| crystal | symmetry | system | functional | first-shell Ge bond distance (max.) [angstrom] | strain perpendicular to the (001) plane [%] |
|---|---|---|---|---|---|
| SrAuGe₂ | Cmcm | -1% equibiaxial strain in (001) | r2SCAN meta-GGA | 2.668 | 1.408 |